First-principles data

Task: estimate the HSE06 with spin–orbit coupling result for the AlSb0.4375As0.5625/AlSb interface, pseudomorphic on AlAs0.3125Sb0.6875(001).
Answer: electron barrier from the first layer into the second 0.264 eV, hole barrier from the first layer into the second -0.367 eV, theoretical first layer's gap 1.40 eV and theoretical second layer's gap 1.29 eV